Simulation summary

compound  space group  theory  result
MgHfPd  P4/nmm  r2SCAN meta-GGA  unit cell volume 110.6 Å³; number of formula units Z 2; volume per atom 18.43 Å³
naquite (FeSi)  -  DFT-LDA  unit cell volume (Z = 4) 83.36 Å³
WTiCP  P-6m2  DFT (PBE)  unit cell volume 100.5 Å³; number of formula units Z 2
Ti6Rb2O13  C2/m  HSE06 hybrid DFT  unit cell volume (84 atoms) 1305 Å³
Rh7Cu5  P3m1  DFT (PBEsol)  unit cell volume (Z = 1) 154.1 Å³
Zn2OSe  I-42d  r2SCAN meta-GGA  unit cell volume 262.6 Å³; number of formula units Z 4
Se4O9  R-3  r²SCAN+D3(BJ)  unit cell volume (hexagonal axes, 78 atoms) 979.7 Å³
Pb2Na2S3  C2/m  r2SCAN meta-GGA  unit cell volume (Z = 2) 402.2 Å³; volume per atom 28.73 Å³
FeNi4Cu2  C2/m  DFT (PBEsol)  unit cell volume 150.3 Å³; number of formula units Z 2
TaPdBaKO6  R3m  r²SCAN+rVV10  unit cell volume (hexagonal axes) 769.8 Å³; number of atoms in the cell 60
InScSe2  R-3m  r²SCAN50  unit cell volume (hexagonal axes, 12 atoms) 307.8 Å³; volume per atom 25.65 Å³
Al2GaAs3  P3m1  GFN1-xTB (tight binding)  unit cell volume (6 atoms) 134.6 Å³